Simulation summary

1. HgZrTeO₆ (P-31c): r2SCAN + spin-orbit coupling magnitude of the valence-band spin splitting 0.00 meV, VB spin-splitting coefficient α 0.00 eV Å, conduction band spin-splitting energy 0.00 meV, conduction band spin splitting parameter αc 0.00 eV Å
2. NaBaPO₄ (P3m1): r2SCAN + spin-orbit coupling magnitude of the valence-band spin splitting 0.00 meV, conduction band spin-splitting energy 0.00 meV